We ran HSE on VFeO3 in R3c and found that its unit cell volume (hexagonal axes) is 306.5 Å³ and its number of atoms in the cell is 30. When calcium metaniobate in C2/m is calculated with LDA, the unit-cell volume is 241.6 Å³ and the number of formula units Z is 2. We ran GGA-PBE on ScGaAl4N6 in Cm and found that its unit-cell volume is 274.5 Å³ and its number of formula units Z is 2. We ran r²SCAN on YScIn2N4 in P4mm and found that its unit cell volume is 103.1 Å³ and its number of formula units Z is 1. We ran vdW-DF-cx on MnP-type tungsten monophosphide and found that its volume of the unit cell (Z = 4) is 115.4 Å³. When ZrSe2 in Fm-3m is calculated with PET-MAD-S 1.6 (machine-learned potential), the cell volume (Z = 4) is 285.8 Å³. We ran HSE on Sr2CuPdCl8 in Fmmm (remark: not the ground state) and found that its unit-cell volume is 1228 Å³, its number of formula units Z is 4 and its volume per atom is 25.59 Å³. When Ag3HBr2 in P-3m1 is calculated with SevenNet-0 (machine-learned potential), the unit-cell volume is 120.8 Å³, the number of atoms in the cell is 6 and the volume per atom is 20.13 Å³. We ran LDA on trigonal tellurium and found that its unit cell volume is 92.77 Å³ and its number of atoms in the cell is 3. We ran r2SCANh on sodium zinc orthosilicate in Pc and found that its unit cell volume (Z = 2) is 198.4 Å³ and its volume per atom is 12.40 Å³. We ran r²SCAN on Ta4Si in Pbcm and found that its volume of the conventional unit cell is 1358 Å³, its number of formula units Z is 16 and its volume per atom is 16.97 Å³. We ran r2SCAN+U on Ra2Pu2O7 in Imma and found that its conventional cell volume (44 atoms) is 776.2 Å³.